Formula, Symmetry, Functional, net magnetization [μ_B/atom]
Rb3TlMn2Br9, P-3m1, r2SCAN+U+rVV10, 0.00